First-principles data

At the HSE06 hybrid DFT level, the C_{O}–Hf_{Si} pair in α-quartz SiO2 (space group P3_221) (remark: C_O–Hf_Si(+2) may not be converged; C_O–Hf_Si(+1) may not be converged; the host may rearrange around C_O–Hf_Si(+1); the host may rearrange around C_O–Hf_Si(+2)) shows a (2+/+) defect level above the top of the valence band of 2.45 eV and a (2+/+) defect level below the bottom of the conduction band of 5.33 eV.
At the r2SCAN meta-GGA level, tetragonal sodium zinc gallium sulfide (NaZn2GaS4) (space group I-42m) shows a splitting of the top two valence bands of 0.05 eV.